Simulation summary

- ZrCo₆Pb₄Si₂ in P-6m2, #187: r²SCAN calculated bandgap energy 0.00 eV